PET-OMat-S (machine-learned potential) gives PdNiCo2Fe in P1 a unit cell volume of 60.10 Å³ and a number of formula units Z of 1.
r2SCAN+rVV10 gives Bi8MoAs7S24 in P1 a unit cell volume of 948.4 Å³, a number of atoms in the cell of 40 and a volume per atom of 23.71 Å³.